Q: What does r²SCAN give for Li2MgSi (F-43m)?
A: The unit-cell volume (Z = 4) is 254.9 Å³ and the volume per atom is 15.93 Å³.